{"compound": "half-Heusler TaRhSn", "method": "HSE", "lowest optical phonon at the zone centre (negative if imaginary) [cm⁻¹]": 165.8}
{"compound": "BaAu2GaGe", "space_group": "I-4m2, #119", "system": "-2.25% (110) biaxial strain, out-of-plane dimension fixed", "method": "SevenNet-0 (machine-learned potential)", "lowest optical phonon at the zone centre (negative if imaginary) [cm⁻¹]": 43.82}
{"compound": "Al5C3N", "space_group": "P63mc", "system": "+1% uniaxial strain along [11-20]", "method": "GGA-PBEsol", "lowest optical phonon at the zone centre (negative if imaginary) [cm⁻¹]": 80.39, "mean electronic relative permittivity": 7.292, "long-wavelength refractive index (mean over directions)": 2.700}
{"compound": "NbIr", "space_group": "Cmmm", "method": "HSE12s", "lowest optical phonon at the zone centre (negative if imaginary) [cm⁻¹]": 102.0}